Computed values

compound & symmetry & theory & remark & result \\
\hline
InLa₃B & Pm-3m & r2SCAN+rVV10 & - & magnetic moment 0.00 μB per formula unit \\
MnCoGe & Pnma & SOGGA & - & magnetic moment 3.62 μB/formula unit \\
MnYB & P4/nmm & r2SCAN+rVV10 & - & net magnetic moment 2.06 μB per formula unit \\
N2S3Cl & C2/m & r2SCAN+rVV10 & - & total magnetic moment per formula unit 0.00 μB \\
NiTiZnO₄ & Imma & PBE & other calculations of this phase find no net moment & magnetic moment per formula unit 2.00 μB \\
iodine monobromide (IBr) & Cmcm & r²SCAN & - & magnetic moment per formula unit 0.00 μB \\
RuBiO₅ & Cc & r2SCAN+rVV10 & - & total magnetic moment 0.00 μB/formula unit \\
SnPbO₂ & Pmma & r2SCAN+rVV10 & - & net magnetic moment 0.00 μB per formula unit \\
B33 HfNi & Cmcm & r²SCAN & - & magnetic moment 0.00 μB/formula unit \\
Al₃GaMn & Imma & r²SCAN & other calculations of this phase find no net moment & total magnetic moment 1.45 μB/formula unit \\
L12 Ni₃Cr & - & r²SCAN & - & net moment per formula unit 2.21 μB \\
NbCsS₃ & Cmc2₁ & r2SCAN+rVV10 & - & magnetic moment 0.00 μB per formula unit \\
UNaKCsCl₆ & F-43m & r²SCAN & another spin order may be lower & magnetic moment 3.0 μB per formula unit \\
IrRuAlO₆ & P-31c & r²SCAN & - & magnetic moment 1.93 μB/formula unit \\
ZrNb3FeN5 & Imm2 & PBEsol+SOC & another spin order may be lower & magnetic moment 2.41 μB per formula unit \\
CoAcC₂ & P4₁ & r²SCAN & - & total spin moment 0.00 μB/formula unit \\
SnFe₃Cs₂F₁₂ & R-3m & PBE+U & another spin order may be lower & net magnetic moment 12.01 μB/formula unit \\
TaBiSr₂O₆ & R3 & r²SCAN & - & total magnetic moment 0.00 μB/formula unit \\
Mn₂ZnSiS₅ & Pmn2₁ & r2SCAN+rVV10 & - & net moment per formula unit 0.00 μB \\
VCrFe & P4/nmm & TM & other calculations of this phase find no net moment & magnetic moment 1.41 μB per formula unit \\
Na4Mn3SiO7 & P3 & r2SCAN+U & - & total spin moment 0.00 μB/formula unit \\
GaMgCl₃ & R-3c & r²SCAN & - & total magnetic moment 0.00 μB/formula unit \\
SnAg₂RaTe₄ & C222₁ & r2SCAN+rVV10 & - & total spin moment 0.00 μB/formula unit \\
Ga4SnSb2Se & I-42m & HSE06+D3 & - & magnetic moment per formula unit 0.00 μB \\
HfWN2 & P-6m2 & r²SCAN & - & net moment 0.00 μB/formula unit \\
GdOCl & P4/nmm & PBEsol & other calculations of this phase find no net moment & total magnetic moment 7.00 μB/formula unit \\
PtPd₂Sc₈ & C2/m & r²SCAN & the magnetic order is undecided & net magnetic moment 0.79 μB/formula unit \\
TaIr4Ge & Cmmm & r²SCAN & - & total magnetic moment 0.00 μB per formula unit \\
ZrNi4Sn & F-43m & PBEsol & - & net moment 0.00 μB/formula unit \\
Gd(CN2)F & Pnma & r²SCAN & the magnetic order is undecided & net moment 0.00 μB/formula unit \\
CuNi₂Pt₄Co & P4mm & r²SCAN & - & net magnetic moment 5.37 μB/formula unit \\
ZrScAg₃Te₅ & P2₁/m & r2SCAN+rVV10 & - & total magnetic moment 0.00 μB per formula unit \\